| crystal | space group | theory | result |
|---|---|---|---|
| SnGeTe3 | #162 | DFT (LDA) | unit cell volume 300.9 Å³; number of formula units Z 2 |
| scrutinyite-type SnO2 | - | rev-vdW-DF2 | unit cell volume (12 atoms) 150.2 Å³ |
| SrCaSO | #109 | DFT-HSE06 | unit cell volume (Z = 4) 331.8 Å³; volume per atom 20.74 Å³ |
| D022 VNi3 | - | DFT-r2SCAN | unit cell volume (8 atoms) 86.72 Å³ |
| Fe2SiP | Pmc21 | PET-MAD-S 1.6 (machine-learned potential) | unit cell volume 88.10 Å³; number of formula units Z 2 |
| Pb2SnTiO6 | #225 | DFT-PBEsol | unit cell volume 510.5 Å³; number of formula units Z 4; volume per atom 12.76 Å³ |
| Sn13O10F6 | C2/c | DFT-r2SCAN | unit cell volume 2449 Å³; number of atoms in the cell 116; volume per atom 21.11 Å³ |
| AuGeTe | #198 | DFT-r2SCAN | unit cell volume (12 atoms) 282.2 Å³ |
| Ag2PdO2 | #71 | AM05 | unit cell volume (10 atoms) 134.2 Å³ |
| Ba2ScNbO6 | #123 | DFT-PBEsol | unit cell volume 137.9 Å³; number of atoms in the cell 10 |
| Ba4IrAu | #15 | r2SCAN+rVV10 | unit cell volume 1054 Å³; number of formula units Z 4 |
| CaSc7V7O28(SO4) | #23 | DFT-HSE06 | unit cell volume 1130 Å³; number of atoms in the cell 96 |
| NiO2 | #186 | HSE06+D3 | unit cell volume 60.28 Å³; number of atoms in the cell 6; volume per atom 10.05 Å³ |
| AgAuGa2Se4 | #82 | HISS+SOC | unit cell volume (Z = 2) 389.9 Å³ |
| MgCdSn2P4 | I-4 | HSE06+D3 | unit cell volume 387.2 Å³; number of formula units Z 2 |
| Sc3MoRu4 | #123 | SevenNet-0 (machine-learned potential) | unit cell volume 128.9 Å³; number of atoms in the cell 8; volume per atom 16.11 Å³ |
| BeGaAlSe4 | #82 | DFT-r2SCAN | unit cell volume (14 atoms) 313.9 Å³; volume per atom 22.42 Å³ |
| melilite-type Ca2ZnSi2O7 | - | DFT-HSE06 | unit cell volume (Z = 2) 307.7 Å³ |
| HoNi2B2C | #139 | DFT-r2SCAN | unit cell volume (Z = 2) 127.6 Å³ |
| In4P2AsSb | #121 | DFT-PBEsol | unit cell volume 451.4 Å³; number of formula units Z 2 |
| ZnCd3SSeTe2 | #8 | DFT-HSE06 | unit cell volume 471.4 Å³; number of formula units Z 2 |
| MgCd2ZnTe4 | #25 | DFT-HSE06 | unit cell volume 266.3 Å³; number of formula units Z 1; volume per atom 33.29 Å³ |
| LuMoO4 | P-1 | r2SCANh | unit cell volume 149.5 Å³; number of atoms in the cell 12 |
| W3GaC2 | #194 | DFT-PBEsol | unit cell volume (12 atoms) 146.8 Å³ |
| LaPdGe | #109 | DFT-PBEsol | unit cell volume (12 atoms) 269.2 Å³; volume per atom 22.44 Å³ |
| CrAgGe2 | P4/mmm | DFT-r2SCAN | unit cell volume 326.8 Å³; number of formula units Z 5 |
| La7Mn5Os4O24 | #1 | DFT-r2SCAN | unit cell volume (40 atoms) 502.8 Å³; volume per atom 12.57 Å³ |
| HfTi2VO8 | Pm | DFT-PBEsol | unit cell volume 128.8 Å³; number of atoms in the cell 12; volume per atom 10.74 Å³ |
| Ru5Ga | #65 | N12 | unit cell volume (Z = 2) 163.9 Å³ |
| AuAl | Pnma | rVV10 | unit cell volume (Z = 4) 145.1 Å³ |
| ZnLaSn | #129 | DFT-r2SCAN | unit cell volume 157.1 Å³; number of atoms in the cell 6 |
| Ni3N | P6322 | DFT-HSE06 | unit cell volume 76.52 Å³; number of atoms in the cell 8; volume per atom 9.565 Å³ |